| crystal | space group | theory | result |
|---|---|---|---|
| Na$_{3}$OsO$_{4}$(OH)$_{2}$ | #11 | r2SCAN meta-GGA | closest O–H contact distance 0.97 Å; closest Os–O contact distance 1.77 Å; closest Na–O contact distance 2.29 Å |
| YNi4Ga | Cmmm | r2SCAN meta-GGA | closest Ni–Ga contact distance 2.44 Å; first-neighbor distance r(Ni–Ni) 2.44 Å; closest Y–Ni contact distance 2.77 Å |
| BaPd3Si2 | C2/m | r2SCAN meta-GGA | closest Pd–Si contact distance 2.35 Å; closest Ba–Si contact distance 3.36 Å |
| Na2Sr2Zn | I4/mmm | r2SCAN meta-GGA | closest Sr–Zn contact distance 3.35 Å; first-neighbor distance r(Na–Na) 3.69 Å |
| CaMg30NbO32 | P4/mmm | r2SCAN meta-GGA | closest Mg–O contact distance 2.00 Å; closest Ca–O contact distance 2.13 Å; closest Nb–O contact distance 2.14 Å |
| Ca$_{7}$ZrN$_{6}$ | #72 | r2SCAN meta-GGA | closest Zr–N contact distance 2.07 Å; closest Ca–N contact distance 2.35 Å |
| Zr2Au3Al4 | Cmce | r2SCAN meta-GGA | closest Au–Al contact distance 2.55 Å; closest Zr–Al contact distance 3.02 Å |
| K$_{4}$AgPu$_{3}$S$_{8}$ | #12 | r2SCAN+rVV10 | closest Pu–S contact distance 2.71 Å; closest Ag–S contact distance 2.84 Å; closest K–S contact distance 3.09 Å |
| Ir(SH)S | P21/m | r2SCAN+rVV10 | closest H–S contact distance 1.40 Å; closest Ir–S contact distance 2.36 Å |
| SrYPd$_{2}$In$_{4}$ | #38 | r2SCAN meta-GGA | closest Pd–In contact distance 2.76 Å; closest Sr–Pd contact distance 3.00 Å; closest Y–Pd contact distance 3.00 Å |
| Nb3Cr2Mn7 | R-3m | r2SCAN meta-GGA | first-neighbor distance r(Mn–Mn) 2.41 Å; closest Cr–Mn contact distance 2.49 Å; closest Nb–Mn contact distance 2.87 Å; closest Nb–Cr contact distance 2.94 Å |
| Sr$_{2}$CuF$_{6}$ | #64 | r2SCAN meta-GGA | closest Cu–F contact distance 1.89 Å; closest Sr–F contact distance 2.47 Å |